| formula | symmetry | method | result |
|---|---|---|---|
| sodium iridium cadmium silicide (NaIr₄CdSi₄) | P4/mmm, #123 | DFT-r2SCAN | unit cell volume 161.6 Å³; number of formula units Z 1 |
| Zr-Ta compound ZrTa₂ | Fd3̄m, #227 | DFT-r2SCAN | unit cell volume (24 atoms) 485.8 Å³; volume per atom 20.24 Å³ |
| barium nickel antimonide (BaNi₂Sb₂) | I4/mmm, #139 | SevenNet-0 (machine-learned potential) | unit cell volume (Z = 2) 235.6 Å³ |
| Be₂Pb₃S₃Se₂ | Imm2, #44 | DFT-PBEsol | unit cell volume 449.0 Å³; number of formula units Z 2 |
| nickel tin antimonide (Ni₅SnSb) | P4/mmm, #123 | DFT-HSE06 | unit cell volume 96.43 Å³; number of atoms in the cell 7 |
| BaSrCrSnO6 | F-43m | DFT-PBEsol | unit cell volume 500.8 Å³; number of formula units Z 4 |
| Pt₁₀SiGe | P1̄, #2 | DFT-HSE06 | unit cell volume 181.2 Å³; number of formula units Z 1; volume per atom 15.10 Å³ |
| rubidium strontium calcium phosphide (Rb₂SrCaP₂) | P4̄m2, #115 | SCAN | unit cell volume 210.0 Å³; number of formula units Z 1 |
| h-MgO | P63/mmc | SG4 | unit cell volume (4 atoms) 44.11 Å³ |
| Ga₃Al₂Sb₂As₃ | R3m, #160 | MACE-MPA-0 (machine-learned potential) | unit cell volume (hexagonal axes) 786.4 Å³; number of atoms in the cell 30 |
| Ti2VSi3 | Amm2 | DFT-PBEsol | unit cell volume (12 atoms) 164.2 Å³ |
| zirconium gold boride (Zr₂AuB₂) | Cmmm, #65 | DFT-r2SCAN | unit cell volume (10 atoms) 142.9 Å³ |
| strontium cerium copper oxide (SrCeCuO₄) | I4mm, #107 | DFT-PBE | unit cell volume (Z = 2) 187.5 Å³; volume per atom 13.39 Å³ |
| Ti₄Nb₂CdB₁₀O₂ | P6̄m2, #187 | DFT-r2SCAN | unit cell volume (19 atoms) 188.3 Å³ |
| Sc₂SbBr₂ | P3̄m1, #164 | DFT-r2SCAN | unit cell volume (Z = 1) 138.7 Å³; volume per atom 27.74 Å³ |
| cadmium zinc oxide (CdZnO₂) | Cm, #8 | DFT-PBEsol | unit cell volume 330.6 Å³; number of formula units Z 6; volume per atom 13.77 Å³ |